formula  symmetry  functional  result
KPdPSe$_{4}$  I4/mcm  r2SCAN+rVV10  E$_{hull}$ 14 meV per atom; E$_{coh}$ 3.39 eV per atom; D$_{calc}$ 3.94 g cm⁻³
K$_{2}$Cu$_{2}$NpS$_{4}$  C2/m  r2SCAN meta-GGA  E$_{hull}$ 0.0 meV per atom; E$_{coh}$ 4.19 eV per atom; D$_{calc}$ 4.73 g cm⁻³; ΔE$_{f}$ with SOC -1.334 eV per atom
Tl$_{2}$AgF$_{8}$  C2/m  r2SCAN meta-GGA  E$_{hull}$ 38 meV per atom; E$_{coh}$ 3.06 eV per atom; D$_{calc}$ 6.92 g cm⁻³; ΔE$_{f}$ with SOC -1.759 eV per atom
Ca$_{2}$[B$_{3}$O$_{4}$(OH)$_{4}$]Cl  P2$_{1}$/c  r2SCAN meta-GGA  E$_{hull}$ 0.0 meV per atom; E$_{coh}$ 5.43 eV per atom; D$_{calc}$ 2.58 g cm⁻³